* Pd6HfY [P4/mmm]: r2SCAN modulus of elasticity in shear 76.0 GPa, modulus of elasticity in tension 197 GPa, lateral contraction ratio ν 0.30, calculated density 11.4 g/cm3, bulk modulus 162 GPa, AU 0.22
* AlGa3N3As [Pm], biaxially strained by +2.4% in the (001) plane, cell otherwise fixed: r2SCAN lowest ω_opt(Γ) (< 0 if imaginary) 78.14 cm-1
* BiGaCo2Nb2 [I-42d], temp. 300 K: r2SCAN a-axis κph within one 100 nm crystallite 8.1 W/m-K, phonon thermal conductivity in the b direction inside one 100 nm grain 8.1 W/m-K, c-axis κph within one 100 nm crystallite 5.3 W/m-K
* GeTeSe [C2/c]: r²SCAN+rVV10 calculated density 5.05 g/cm3, energy above the convex hull of competing phases 13 meV atom⁻¹, cohesion energy 3.25 eV atom⁻¹; vs experiment: GeTeSe (β): density 5.2 g/cm³ (after shock compression)
* AuCr4S8 [F-43m]: r2SCAN ε2 at 0.5 eV excluding the intraband (Drude) term 34, ε2 at 0.75 eV excluding the intraband (Drude) term 23, ε2 at 1 eV excluding the intraband (Drude) term 11, ε2 at 1.25 eV excluding the intraband (Drude) term 4.2, ε2 at 1.5 eV excluding the intraband (Drude) term 5.2, ε2 at 2 eV excluding the intraband (Drude) term 3.8
* Bi2TeO6 [Cmce], +1% uniaxial strain parallel to [010]: DD-r²SCANH calculated bandgap energy 3.21 eV
* Pd5Mg [Cmmm]: PET-OMat-S (machine-learned potential) lowest ω_opt(Γ) (< 0 if imaginary) 113.2 cm-1
* CuY3SiS7 [P63], temp. 300 K: r2SCAN frequency ω at which the normalized cumulative κL of 100 nm grains reaches 50% 52 cm-1, frequency ω at which the normalized cumulative κL of 100 nm grains reaches 90% 132 cm-1
* C13H15FN2O3 [P-1]: r²SCAN+rVV10 calculated bandgap energy 2.47 eV
* NiLi2Br5 [Cm], (010) biaxial strain, ε = -1.6%: PBEsol+DMFT largest screened d-shell local moment in the paramagnetic phase 0.332 Bohr magnetons, maximum equal-time d-shell moment 1.188 Bohr magnetons, m*/m_band 1.677
* Bi3Sb2Te2 [C2/m], (100) surface, 14.4 Å film: MVS workfunction 3.90 eV
* MgAg2GeS2Te2 [Fmm2]: PBEsol density of states within about 0.2 eV of the Fermi energy 0.059 states/eV per atom, isotropic shear modulus μ (Hill approximation) 14.43 GPa, modulus of elasticity (Hill average) 39.57 GPa, VRH Poisson's ratio 0.371, longitudinal acoustic velocity (polycrystalline average) 3.735 km/s, shear sound speed (polycrystalline) 1.690 km/s